Simulation summary

crystal; space group; theory; remark; result
GaIn; Aem2, orthorhombic; revPBE; -; "cell volume 422.6 Å³; number of formula units Z 8; volume per atom 26.42 Å³"
Ga3BN2P2; Pm, monoclinic; PET-OMat-S (machine-learned potential); -; "unit cell volume (8 atoms) 111.4 Å³; volume per atom 13.92 Å³"
AlNiCoNb; F-43m, cubic; DFT-LDA; doubtful; "unit cell volume 200.2 Å³; number of formula units Z 4"
InAuNi; P3m1, trigonal; DFT-LDA; -; unit cell volume (Z = 2) 92.54 Å³
In4AlGaN3P3; P3m1; DFT-LDA; -; "conventional cell volume (Z = 2) 431.0 Å³; volume per atom 17.96 Å³"
Co7Ti4Ge4; P-43m, cubic; r²SCAN; -; "volume of the conventional unit cell 190.3 Å³; number of formula units Z 1"
ScAg5; C2/m; r²SCAN; -; volume of the conventional unit cell (Z = 2) 214.6 Å³
Hf2SiGe; Pmc21; GGA-PBEsol; -; "conventional cell volume (8 atoms) 138.6 Å³; volume per atom 17.33 Å³"
Mn6GePo4; P4/n; r²SCAN+rVV10; -; "unit cell volume 576.2 Å³; number of atoms in the cell 22"
YCaC4; Cmmm, orthorhombic; HISS; -; cell volume V (Z = 2) 173.8 Å³
Ga3AlIn3SbAs6; Cm, monoclinic; SevenNet-l3i5 (machine-learned potential); -; conventional cell volume (Z = 2) 757.0 Å³
LaLuAl2O6; Pm; GGA-PBE; -; "volume of the unit cell 124.5 Å³; number of atoms in the cell 10"
Al2InP3; Immm, orthorhombic; GFN1-xTB (tight binding); -; "unit-cell volume 220.2 Å³; number of atoms in the cell 12"
Ru4ThK2Si2P2; I4/mmm, tetragonal; r²SCAN+rVV10; -; volume of the conventional unit cell (22 atoms) 512.6 Å³
hafnium(IV) oxide; C2/m, monoclinic; PET-OMAD-S (machine-learned potential); -; "unit cell volume 342.9 Å³; number of formula units Z 8; volume per atom 14.29 Å³"
VCl2·2H2O; C2/m, monoclinic; r²SCAN+rVV10; -; "unit cell volume 216.7 Å³; number of atoms in the cell 18; volume per atom 12.04 Å³"
Sn2CdPb3Te6; Amm2, orthorhombic; PET-OMAD-S (machine-learned potential); -; "cell volume 758.2 Å³; number of formula units Z 2; volume per atom 31.59 Å³"
D03 GaMn3; -; DFT-LDA; "not the ground state; doubtful"; "unit cell volume (Z = 4) 176.7 Å³; volume per atom 11.04 Å³"
MnTi2F9; P-3m1, trigonal; DFT-LDA; -; "unit cell volume (Z = 1) 174.8 Å³; volume per atom 14.57 Å³"
CsBr2; C2/m; AM05; -; unit-cell volume (12 atoms) 575.5 Å³
Fe4V; I4/mmm, tetragonal; r²SCAN; doubtful; "volume of the unit cell 120.1 Å³; number of atoms in the cell 10"
ordered SnSe0.5S1.5; Pmc21, orthorhombic; PET-OMat-S (machine-learned potential); -; cell volume (12 atoms) 286.4 Å³
In2Rh4LaCa; P-6m2, hexagonal; r²SCAN; -; "conventional cell volume 163.8 Å³; number of atoms in the cell 8; volume per atom 20.47 Å³"
InScY2O; P4/mmm, tetragonal; r²SCAN; -; "unit cell volume 102.1 Å³; number of formula units Z 1"
GaNi2Al; Fm-3m; DFT-LDA; -; "unit cell volume 183.4 Å³; number of formula units Z 4"
Zn12Co2IrRu; Fmm2, orthorhombic; HSE; -; volume of the unit cell (64 atoms) 854.0 Å³
In8As7Sb; P-4m2, tetragonal; HSE12; -; "cell volume V 464.3 Å³; number of formula units Z 1; volume per atom 29.02 Å³"
ZnSnO2; P21/m, monoclinic; PBE+D3(BJ); -; unit cell volume (Z = 2) 120.4 Å³
RaZnAsF; P4/nmm; r²SCAN; -; "unit cell volume (8 atoms) 182.0 Å³; volume per atom 22.75 Å³"
GaZr; I41/amd, tetragonal; revTPSS; -; volume of the unit cell (16 atoms) 301.6 Å³
CrNbCN; P3m1, trigonal; MACE-MPA-0 (machine-learned potential); -; "volume of the unit cell 39.10 Å³; number of formula units Z 1"
PdPtTi2Si4; Pm, monoclinic; TPSS; -; "cell volume V (8 atoms) 122.0 Å³; volume per atom 15.26 Å³"